SiP, sheet, two layers, parallel, P over Si
functional: r²SCAN+D3(BJ)
interlayer binding energy of the bilayer: 0.296 J/m^2